{"formula": "O3-NaFeO2", "case": "600 K", "xc": "r2SCAN+U", "frequency at which the normalised accumulated lattice thermal conductivity for 100 nm crystallites reaches 50% [1/cm]": 140, "frequency at which the normalised accumulated lattice thermal conductivity for 100 nm crystallites reaches 90% [1/cm]": 288}